Task: estimate the r2SCAN+rVV10 result for Li2 Mg1 O6 Se2 (space group P-3, trigonal).
Answer: V/N 12.7 Å³/atom

Q: What does HSE06 give for Ca4Sn2TeSe5 (space group C2/m)?
A: The V/N is 27.9 Å³/atom.

Q: What does r2SCAN give for the 99Ru Mössbauer spectrum of O8 Ru3 Ti1 (space group Immm, orthorhombic)?
A: The average isomer shift relative to Ru metal is -0.26 mm/s.

Q: What does r2SCAN give for As3 O2 Sc4 Sr2 (space group I4/mmm, tetragonal)?
A: The elastic shear modulus is 51.3 GPa, the elastic modulus is 127 GPa, the Poisson's ratio is 0.23, the density ρ is 4.63 g/cm^3, the bulk modulus B is 75.1 GPa and the AU is 0.29.

Task: estimate the r2SCAN+rVV10 result for Mo3 S4 Se4 W1 (space group P3m1, trigonal).
Answer: principal component of the electric field gradient at the tungsten site -15.1 ×10²¹ V/m² and (Vxx − Vyy)/Vzz at the W site 0.00

Task: estimate the r2SCAN+rVV10 shifted to the HSE06 gap result for Co1 F2 N2 (space group P-3m1, trigonal).
Answer: photon energy at which the direct absorption coefficient reaches 1 μm⁻¹ 6.35 eV, calculated offset of the absorption onset above the band gap 1.14 eV, photon energy at which the direct absorption coefficient reaches 10 μm⁻¹ 7.79 eV, absorption coefficient at 589 nm from direct transitions 0.00 per μm and maximum theoretical PV efficiency for a 0.5-micrometer-thick absorber (direct absorption only) 0.0 %

Task: estimate the r2SCAN result for S3 Sr1 (space group P-421m, tetragonal) (temperature: 300 K).
Answer: median mean free path of heat carriers 14 nm, κ-weighted median phonon speed 2.6 km s⁻¹ and τ_median of heat-conducting phonons 4.6 ps

Task: estimate the r2SCAN result for Hg1 S2 Zn1 (space group P3m1, trigonal).
Answer: first-neighbor distance r(Zn–S) 2.32 angstrom and first-neighbor distance r(Hg–S) 2.52 angstrom